Calculated properties

Q: What does r2SCAN+U give for monoclinic Li3 Ni2 O6 Os1 in C2/m?
A: The total magnetic moment per atom is 0.00 Bohr magnetons per atom.